First-principles data

| compound | symmetry | functional | result |
|---|---|---|---|
| rhombohedral In$_{4}$BPSb$_{4}$ | R3m, no. 160 | SevenNet-l3i5 (machine-learned potential) | unit cell volume (hexagonal axes, 30 atoms) 947.4 Å³; volume per atom 31.58 Å³ |
| Ag4SnGe3P4H12I8Br4 | P1 | HSE06 hybrid DFT | unit cell volume (36 atoms) 1028 Å³ |